[r2SCAN + spin-orbit coupling] Fe1 Ge1 Mn1 in P-62m: orbital moments (spins along c, Fe) = 0.106 μB
[hybrid DFT (HSE06)] fredrikssonite (Mg2MnO2(BO3)): calculated band gap = 2.9 eV
[DFT (r2SCAN)] Lu1 Rb1 Se3 Zn1 (130) in Cmcm: surface energy = 0.3 J/m²
[DFT (r2SCAN)] V4WCr3 in Pmmm: mean Bader basin volume (V) = 11.1 Å³, mean Bader basin volume (W) = 19.4 Å³, mean Bader basin volume (Cr) = 13.8 Å³
[r2SCAN shifted to the HSE06 gap] F2 O9 Pb2 Ti4 in C2/m: refractive index at long wavelengths = 2.24, electronic permittivity = 5.01, refractive index at 589 nm = 2.32, birefringence at long wavelengths = 0.056, birefringence at 589 nm = 0.070, Abbe number = 22
[r2SCAN+rVV10] S1 Se1 in Fddd: mean Bader charge (Se) = 0.24 e, mean Bader charge (S) = -0.24 e
[hybrid DFT (HSE06)] anatase-type TaNO (100), film 7.8 angstroms in thickness: mean distance to the nearest neighbour = 1.918 Å, distance between the film's outermost nuclei = 6.163 Å, shortest distance between two atoms = 1.851 Å
[r2SCAN+U] CeIn2GaI6 in R3: mean Bader charge (Ce) = 1.85 e, mean Bader charge (In) = 0.67 e, mean Bader charge (Ga) = 0.61 e, mean Bader charge (I) = -0.63 e
[hybrid DFT (HSE06)] Cs2 F2 H4 K3 Na1 in C2: calculated smallest direct gap = 4.291 eV
[HSE06 + spin-orbit coupling] As2 Ba2 Ge1 in P2_1/c, hole carriers: highest power factor over relaxation time (300 K) = 5.6 ×10¹⁰ W/(m K² s), highest power factor over relaxation time (600 K) = 15 ×10¹⁰ W/(m K² s), highest power factor over relaxation time (900 K) = 20 ×10¹⁰ W/(m K² s)
[DFT (r2SCAN)] Au1 La1 Si1 in P-6m2: nearest neighbours (Au–Si) = 2.51 Å, nearest neighbours (La–Si) = 3.31 Å
[DFT (r2SCAN)] Cu6 Hf1 Zn5 in Cmmm: reflectance (450 nm) = 62 %, reflectance (550 nm) = 64 %, reflectance (633 nm) = 64 %, reflectance (650 nm) = 64 %
[r2SCAN + spin-orbit coupling] WMoSeS3 in P3m1, electrons (remark: The undoped crystal's own electrons and holes change the coefficient by 10 μV/K or more up to 10¹⁸ per cm³ at 900 K, and the second set's often at heavier doping and lower temperature too. Those values hang on the gap, and on giving electrons and holes the same relaxation time. r2SCAN usually makes a gap too narrow. HSE06 gives these bands a gap of 1.08 eV): Seebeck coefficient at 600 K (doping 1e+18 per cm³) = -551 μV/K, Seebeck coefficient at 600 K (doping 1e+19 per cm³) = -355 μV/K, Seebeck coefficient at 600 K (doping 1e+20 per cm³) = -169 μV/K, Seebeck coefficient at 600 K (doping 1e+21 per cm³) = -97 μV/K
[DFT (r2SCAN)] Ni1 P1 Pd1 in P-62m: colour CIELAB (L*) = 75
[r2SCAN+rVV10 shifted to the HSE06 gap] TiTeO3F2 in P21/m: refractive index at long wavelengths = 2.00, electronic permittivity = 4.00, refractive index at 589 nm = 2.06, birefringence at long wavelengths = 0.209, birefringence at 589 nm = 0.234, Abbe number = 23
[hybrid DFT (HSE06)] 2H-MoS2, vacancy–vacancy complex (Vac_Mo–Vac_Mo) (remark: v_Mo–v_Mo(-1) can rearrange into a lower defect; v_Mo–v_Mo can rearrange into a lower defect; the host may rearrange around v_Mo–v_Mo(-1)): transition level above valence band (0/-1) = 0.21 eV, transition level below conduction band (0/-1) = 1.23 eV